DFT results

r2SCAN+rVV10 gives Bi2 Br2 Mg1 Mn1 Se4 (C2/m) a sizes of spin moments (with spin-orbit coupling, Mn) of 4.33 μB.
r2SCAN+rVV10 gives cubic ScS(100) on a tetragonal MnIr(110) substrate a work of separation of 2.77 J/m², a shortest distance across of 2.45 Å and a contact potential of -2.09 eV.
r²SCAN predicts that Nd1 O8 Rb1 W2 (C2/c) (for T = 600 K) has a lattice thermal conductivity (a) of 1.7 W/(m K), a lattice thermal conductivity (b) of 1.4 W/(m K) and a lattice thermal conductivity (c) of 1.9 W/(m K).
r²SCAN predicts that SrMgPt (Pnma) has a states at the Fermi level of 0.31 per eV per atom.